First-principles data

crystal; symmetry; method; result
Sn5Si3; P-4m2; DFT (PBEsol); "volume of the conventional unit cell 228.4 Å³; number of formula units Z 1"
Y3Fe4Ge2Si4; Cmmm; DFT (r2SCAN); unit cell volume (26 atoms) 431.3 Å³
CaTa2N4; Cmcm; DFT (r2SCAN); conventional cell volume (28 atoms) 332.6 Å³
Sr3SnS; Pm-3m; PET-OMat-S (machine-learned potential); "volume of the conventional unit cell 181.6 Å³; number of formula units Z 1; volume per atom 36.32 Å³"
Rb7O2Br3; I4/mmm; r²SCAN+rVV10; unit cell volume (24 atoms) 811.7 Å³
MgZnSn2O6; R3; DFT (PBEsol); "conventional cell volume (hexagonal axes, 30 atoms) 341.5 Å³; volume per atom 11.38 Å³"
NaBBr4; Cmcm; DFT (LDA); "volume of the unit cell 643.1 Å³; number of formula units Z 4; volume per atom 26.79 Å³"
Zn5CN2; I-4m2; r²SCAN+rVV10; "volume of the unit cell 2189 Å³; number of formula units Z 20"